Ge3MoSe6 [P-1] was studied in r2SCAN+rVV10, where its unit cell volume equals 1015 Å³ and its number of formula units Z equals 4. TiMo5Si4 [P4/mmm] was studied in r2SCAN, where its unit cell volume (10 atoms) equals 143.6 Å³ and its volume per atom equals 14.36 Å³.